{"formula": "Cu7In", "sg": "Fm-3m", "xc": "DFT (r2SCAN)", "unit cell volume [Å³]": 406.1, "number of atoms in the cell": 32, "volume per atom [Å³]": 12.69}
{"formula": "BiAu2Ba2Sb", "sg": "P-6m2", "xc": "DFT (r2SCAN)", "unit cell volume [Å³]": 193.1, "number of formula units Z": 1, "volume per atom [Å³]": 32.19}
{"formula": "Sn3SiO8", "sg": "Cmmm", "xc": "DFT (PBEsol)", "unit cell volume (24 atoms) [Å³]": 263.5}
{"formula": "GaLiSiO4", "sg": "C2/m", "xc": "PET-MAD-S 1.6+D3(BJ) (machine-learned potential)", "unit cell volume (28 atoms) [Å³]": 260.0}